Calculated properties

Crystal & Space group & Functional & Result \\
\hline
ZrNbCN & Pmma & r²SCAN & cell volume V (8 atoms) 93.31 Å³; volume per atom 11.66 Å³ \\
LiO3Cl & Pnma & MACE-MPA-0 (machine-learned potential) & cell volume V (Z = 4) 258.0 Å³; volume per atom 12.90 Å³ \\
SrV3NSe4 & P-1 & r²SCAN & cell volume V (Z = 2) 399.6 Å³; volume per atom 22.20 Å³ \\
In5Se6 & C2/m & r2SCAN+rVV10 & cell volume V 553.1 Å³; number of formula units Z 2 \\
Pb3C2Ge & P3m1 & PBEsol & cell volume V (Z = 2) 262.5 Å³ \\
P (elemental phosphorus) & Cmc2_1 & HSEsol & cell volume V (40 atoms) 888.0 Å³ \\
LuPrSn6 & P4/mmm & SevenNet-0 (machine-learned potential) & cell volume V (8 atoms) 213.5 Å³; volume per atom 26.69 Å³ \\
InAlO3 & Pm-3m & MS-PBEl & cell volume V (5 atoms) 50.38 Å³; volume per atom 10.08 Å³ \\